Simulation summary

CaFe5O7 [Cmcm], (110) surface, ending in half a plane of O over half a plane of Fe, half a plane of O and 2 O by r2SCAN+U → occupied surface-state energy relative to the VBM 0.12 eV, mean in-plane tensile surface stress 0.0 N/m
Ba7Nb(BO3)6 [R-3], (3-2-12) surface, ending in O over 2 O by r2SCAN meta-GGA → occupied surface-state energy relative to the VBM 0.41 eV, surface LUMO depth below the bulk conduction band minimum 0.11 eV, mean in-plane tensile surface stress 0.0 N/m
Nd4Ni3O8 [I4/mmm], (105) surface, ending in half a plane of Nd2O over Ni by r2SCAN+U (remark: 4f levels left out) → occupied surface-state energy relative to the VBM 0.57 eV, mean in-plane tensile surface stress 1.0 N/m
Ti(CO3)2 [P21/c], (011) surface, ending in O (out of CO) over C (out of CO) and O by r2SCAN meta-GGA → occupied surface-state energy relative to the VBM 1.11 eV, mean in-plane tensile surface stress 0.2 N/m